Computed values

ordered In0.8Ga0.2Pb (P4/m) (spin-orbit: if heavy) was studied in Eliashberg theory (on r2SCAN's linear response, with PBEsol's spin-orbit correction), where its coherence length without defects in r2SCAN, with any correction for spin-orbit coupling equals 34 nm, its spread of the superconducting gap over the Fermi surface in r2SCAN, with any correction for spin-orbit coupling equals 13 % and its product of λ and the phonons' mean square energy in r2SCAN, with any correction for spin-orbit coupling equals 58 meV².